a-La₂₄.₉Al₁₁.₈Ba₄.₁O₅₉.₂ by r²SCAN+rVV10 (remark: a learned potential made the glass) → volumetric mass density 5.44 g/cm3
In in place of Ge or Si at the interface of Si0.75Ge0.25 on Si(110), 1.19×10¹⁴ per cm² by HSE06 (remark: the alloy is an ordered stand-in) → dopant segregation energy (interface minus Si bulk) -0.13 eV, dopant energy at the interface relative to that in bulk Si₀.₇₅Ge₀.₂₅ 0.02 eV, E(impurity in Si₀.₇₅Ge₀.₂₅) − E(impurity in Si) -0.15 eV
Ca2NiRh [R3m] by r²SCAN+rVV10 → mean atomic volume 26.4 Å³/atom
ScMg3Ag [Pnma] by r2SCAN → saturation magnetisation μ_0M_s 0.051 T, spin polarisation at the Fermi level 9 %
SrLa2AlO [P4/mmm] by PBEsol → lowest optical phonon frequency at Γ (imaginary shown as negative) 73.18 cm^-1, ab-plane electron-phonon resistivity at 300 K 30.00 μΩ-cm, ρph(300 K) along c 38.89 μΩ-cm, EPC constant λ 0.297, average distance an electron travels between collisions at 300 K 7.201 nm
chromium palladium telluride (CrPd₁₄Te) [No. 123], neutral Pd vacancy (site 1 of 5), 32-atom supercell, elemental reference states by r2SCAN → formation energy 1.43 eV
rubidium ytterbium cadmium arsenide (Rb₂YbCdAs₂) [No. 115] by r²SCAN+rVV10 shifted to the HSE06 gap → RI at 589 nm (polarization ⊥ c) 2.46, n (E ∥ c, λ = 589 nm) 2.53
barium calcium indium arsenide (Ba₂CaIn₂As₄) [No. 12], calculated at 600 K by r²SCAN+rVV10 → a-axis κph within one 100 nm crystallite 0.57 W/m·K, lattice thermal conductivity along the b axis within a single 100 nm grain 0.93 W/m·K, κL along c in a single 100 nm grain 0.55 W/m·K